Crystal, Space group, Case, Functional, Result
BaZn2GeGa, "I4mm, tetragonal", -, vdW-DF3-opt2, formation energy from the elements -0.42 eV atom⁻¹
Ti5Si2As, I4/mcm, -, DFT (r2SCAN), color coordinate L* 75; CIE a* -2; b* value 4; chroma C* 4
InGa3Al, "C2/m, monoclinic", -, DFT (r2SCAN), product of resistivity and electron mean free path along the least favourable axis 14.2 ×10⁻¹⁶ Ω m²
Mn2VGa, Fm-3m, (100) surface, DFT (r2SCAN), surface energy γ 1.77 J/m²
Li2BaMg2Ge2, R-3m, holes, HSE06 + SOC, max. power factor/τ (T = 300 K) 4.8 ×10¹⁰ W/(m K² s); max. power factor/τ (T = 600 K) 12 ×10¹⁰ W/(m K² s); max. power factor/τ (T = 900 K) 23 ×10¹⁰ W/(m K² s)
orthorhombic CaCl2 (010)/cubic PbS (100) stack, -, -, r²SCAN+rVV10 with HSE06 band edges, valence-band edge of CaCl2 above that of PbS -2.90 eV; conduction-band edge of CaCl2 above that of PbS 3.70 eV
SrSnF4(102) surface, "P4/nmm, tetragonal", "terminated by F over F and F, from the bulk band edges", hybrid DFT (HSE06), surface ionization potential (IP) 6.86 eV
C12H10Cl2HgN2O4, "P-1, triclinic", -, r²SCAN+rVV10, number of electrons in occupied 2p states per N atom 3.4; mean energy of the filled nitrogen 2p states measured from the valence band edge -4.35 eV; number of electrons in occupied 1s states per H atom 0.6; mean energy of the filled hydrogen 1s states measured from the valence band edge -6.48 eV; number of electrons in occupied 5d states per Hg atom 10; mean energy of the filled mercury 5d states measured from the valence band edge -4.98 eV
BaSr4Au2O8, "I4/mmm, tetragonal", -, DFT (r2SCAN), elastic constant C11 163 GPa; elastic constant C12 125 GPa; elastic constant C13 37.4 GPa; elastic constant C33 181 GPa; elastic constant C44 24.4 GPa; elastic constant C66 76.0 GPa
V4N3, -, "(100) film, about 8 Å thick, with Nb for the outermost V", optB88-vdW, calculated energy band gap 0.00 eV
BaZnTe2O7, Ama2, "N on O's site, site 4b at 0.25 0.48 0.97", r²SCAN with HSE06 band edges, ZPL position for hole capture by a center of charge -1 1.87 eV; classical barrier for nonradiative hole capture in charge state -1 0.12 eV
NbV2B, Cmcm, -, DFT (r2SCAN), B_0 226 GPa
Sr2CuS3, "Immm, orthorhombic", on the lattice of Ba2CuS3, DFT (PBEsol), frequency of the lowest Γ-point optical mode (negative values denote imaginary frequencies) 66.28 cm-1
La4SiN2, "Cmcm, orthorhombic", -, DFT (r2SCAN), R at λ = 450 nm 40 %; R at λ = 550 nm 37 %; R at λ = 633 nm 44 %; R at λ = 650 nm 45 %
Cd2GeSiP4, "I-4, tetragonal", "C atom occupying a P lattice site, in the growth that favours it most", r²SCAN with HSE06 band edges, E_form at the VBM (q = 0) 3.02 eV; E_form at the VBM (q = -1) 3.05 eV
RbPtPaSe3, Cmcm, -, r²SCAN+rVV10 shifted to the HSE06 gap, n_∞ 2.92; high-frequency dielectric constant 8.55; n(589 nm) 3.97; zero-frequency electronic birefringence Δn(0) 0.658; birefringence at a wavelength of 589 nm 2.352; absorption threshold for vertical transitions at α = 1 μm⁻¹ 1.53 eV
Hf3Nb4N7, C2/m, -, vdW-DF-C09, density of states within about 0.4 eV of the Fermi energy 0.276 states/eV per atom
KEuPS4, Pnma, -, r²SCAN+rVV10, magnetic polarization J 0.46 T
Ca2SnO4, "P42/ncm, tetragonal", -, r²SCAN shifted to the HSE06 gap, n_∞ 1.85; high-frequency dielectric constant 3.42; n(589 nm) 1.88; zero-frequency electronic birefringence Δn(0) 0.010; birefringence at a wavelength of 589 nm 0.010; reciprocal dispersive power 40
ZrIr2Pt, P4/mmm, -, DFT (r2SCAN), calculated energy band gap 0.00 eV
MnNbO4, "C2/m, monoclinic", -, r²SCAN+U, Pugh's ductility index (B/G) 2.89; v_l 6.84 km/s; S-wave velocity V_S 3.32 km/s; average sound velocity 3.74 km/s; Debye temperature (Θ_D) 475 K; minimum lattice thermal conductivity 1.4 W/m·K
Ca2Ir2Zn3In, "Cm, monoclinic", -, DFT (r2SCAN), electronic DOS at the Fermi energy 0.39 per eV per atom
Ga2AlN2P, P63mc, "C substituting for P, 1 in 6", r²SCAN+SOC, density of states within about 0.4 eV of the Fermi energy 0.056 states/eV per atom
C8H10CdK2N2, "C2/c, monoclinic", -, r²SCAN+rVV10, energy above hull (E_hull) 421 meV/atom; cohesive energy of the solid 4.11 eV atom⁻¹; mass density 1.74 g/cc
NbRh3, Pm-3m, at 300 K, DFT (r2SCAN), cubic anharmonic force as a percentage of the harmonic force at classical thermal displacements 14; 100 × τ_4ph⁻¹/τ_total⁻¹ for heat-carrying modes 28; percent of lattice heat conduction due to interband phonon tunneling 0.00
NaVP2Se6, "C2, monoclinic", -, r²SCAN+rVV10 shifted to the HSE06 gap, n_∞ 2.60; high-frequency dielectric constant 6.77; n(589 nm) 2.83; zero-frequency electronic birefringence Δn(0) 0.368; birefringence at a wavelength of 589 nm 0.563; absorption threshold for vertical transitions at α = 1 μm⁻¹ 1.81 eV
Sc4IrPt3, "Pmmm, orthorhombic", -, DFT (r2SCAN), product of resistivity and electron mean free path along the least favourable axis 11.4 ×10⁻¹⁶ Ω m²
Cs3NaAu4, "Pm-3m, cubic", -, hybrid DFT (HSE06), V/N 46.9 A^3/atom
Rb3K2NaBr6, "C2/m, monoclinic", -, r²SCAN+rVV10, calculated energy band gap 4.84 eV
BaIrGa6, "P4/mmm, tetragonal", -, DFT (r2SCAN), shear elastic modulus 37 GPa; Young's modulus (Y) 96 GPa
Ag2HgSiTe2Se2, "C2, monoclinic", p-type transport, HSE06 + SOC, Seebeck coefficient at room temperature and a carrier concentration of 1e+18 cm⁻³ 408 uV/K; Seebeck coefficient at room temperature and a carrier concentration of 1e+19 cm⁻³ 222 uV/K; Seebeck coefficient at room temperature and a carrier concentration of 1e+20 cm⁻³ 114 uV/K; Seebeck coefficient at room temperature and a carrier concentration of 1e+21 cm⁻³ 65 uV/K
TiFeSi2, "Immm, orthorhombic", -, DFT (r2SCAN), largest spin magnetic moment in an atom-centered sphere 1.63 Bohr magnetons; energy change from the most favourable altermagnetic order to the most favourable competing order -13 meV per magnetic atom